Simulation summary

* D023 MnPd3 (space group I4/mmm): r²SCAN volume of the conventional unit cell (16 atoms) 239.4 Å³
* InGaSeTe (space group P-6m2): PET-MAD-S 1.6+D3(BJ) (machine-learned potential) volume of the conventional unit cell (8 atoms) 237.9 Å³
* LiCsSO4 (space group P21/c): r²SCAN volume of the conventional unit cell 455.0 Å³, number of formula units Z 4, volume per atom 16.25 Å³
* CsNO2 (space group Amm2): r2SCAN+rVV10 volume of the conventional unit cell (Z = 2) 159.6 Å³